Calculated properties

- Na5TlSe4 in I-42d: a learned potential, which relaxed it where DFT didn't volume, as a learned potential alone relaxes it 26.58 Å³ per atom, formation energy, as a learned potential alone relaxes it -0.906 eV per atom, energy above rivals, as a learned potential alone relaxes it 147 meV per atom
- CaRu2B2 in Fddd: r2SCAN density 6.06 g/cm³, energy above competing phases 18 meV/atom, cohesive energy 5.81 eV/atom, states at Fermi level 0.51 per eV per atom
- Sr2H3I in P-3m1: r2SCAN change of the mean refractive index with pressure 15.57 10⁻³ per GPa, largest stress-optic coefficient 15.55 per TPa, largest acousto-optic figure of merit for longitudinal sound 11.3 10⁻¹⁵ s³/kg
- tetragonal HSc in P4/nmm, no. 129: vdW-DF3-opt2 volume 13.2 Å³/atom
- hexagonal ClGe in P6₃/mmc, no. 194: vdW-DF3-opt2 density 2.89 g/cm³, energy above competing phases 106 meV/atom, states at Fermi level 0.01 per eV per atom
- NaCdVO4 in Cmcm: r2SCAN density 4.44 g/cm³, energy above competing phases -47 meV/atom, cohesive energy 4.80 eV/atom
- CuHS in P212121: HSEsol net magnetic moment 0.00 μB/atom
- trigonal Br₂S in P3₁, no. 144: r2SCAN+D4 density 3.29 g/cm³, energy above competing phases 132 meV/atom
- L-FOSb: r2SCAN+D4 density 5.30 g/cm³, energy above competing phases -9 meV/atom
- rhombohedral GaInS₂ in R3m, no. 160, nanosheet, 2-layer slab: PBE+D3 (remark: doubtful) surface ionization energy 5.73 eV
- rhombohedral Co₂Fe₂InSnTi₂ in R3̄m, no. 166: r2SCAN largest atomic moment 2.02 μB, magnetisation 0.00 T, size of the spin polarisation at Fermi level 0.0 %, lead of parallel spins over the best other order -83 meV per magnetic atom
- NbWAl6 in P4/mmm, Zn substituting for Al (next to 8 Al and 4 W), 2.08% Zn: r2SCAN lattice constant a 3.817 Å, lattice constant c 8.400 Å, mean distance from the doped site to its 12 nearest neighbours 2.787 Å, change in volume per atom -0.104 %